Calculated properties

formula, symmetry, case, observed, theory, remark, result
In₂MgCu₂S₅, Cm, "(20-1) surface, terminated by a half-occupied layer of Cu, with S and In beneath, from the bulk band edges", -, HSE, -, surface ionization energy 4.5 eV
Ru₂MgY₂, Immm, -, -, r²SCAN, -, Y 4d orbital occupancy per atom 2.0; centroid of the occupied Y 4d PDOS (EF = 0) -1.96 eV; Ru 4d orbital occupancy per atom 7.6; centroid of the occupied Ru 4d PDOS (EF = 0) -1.94 eV
KScW2O8, C2/m, -, -, HSE, -, formation enthalpy -2.5 eV atom⁻¹
A15 Cr₃Si, -, -, -, PBE0, in its own antiferromagnetic order, net spin moment 0.0 μ_B/atom
m-HfO₂, -, fluorine-titanium pair (F_{O}–Ti_{Hf}), -, HSE, -, Eb for F_{O}• + Ti_{Hf}× ⇌ (F_{O}-Ti_{Hf})• (positive means attraction) 0.12 eV; Eb for F_{O}• + Ti_{Hf}′ ⇌ (F_{O}-Ti_{Hf})× (positive means attraction) 0.56 eV; Eb for F_{O}• + Ti_{Hf}′′ ⇌ (F_{O}-Ti_{Hf})′ (positive means attraction) 0.95 eV
rhombohedral As₂Te₃, -, -, As2Te3 (C2/m): formation enthalpy -9 kcal/mol (298 K), HSE06+D3, -, formation enthalpy 0.0 eV atom⁻¹
K2NiF4-type RuBa₂O₄, -, "j: 0.2, double counting: following, bands: pbesol, kelvin: 600", -, PBEsol+DMFT at 600 K with J = 0.2 eV, -, "percentage of magnetic-ion-derived states at the poorer edge of the DMFT gap Eg, reported as 0 if Eg is zero or set by a wide band 0.00 %"
antiperovskite BiSr₃N, -, -, -, r²SCAN, -, formation enthalpy -1.1 eV atom⁻¹